Simulation summary

Formula	Symmetry	System	Method	Electronic density of states near the Fermi level (within about 0.4 eV) [states/eV per atom]
ordered Y2Si0.5Ge0.5Te	P2/m	Se replacing Te (site 1 of 2), 1 out of 8	DFT (PBEsol)	0.258